Calculated properties

Cu₂HgGeTe₂Se₂ (space group No. 5) was studied in r2SCAN+rVV10 (remark: without LO-TO splitting), where its ω_max(Γ) equals 252 1/cm.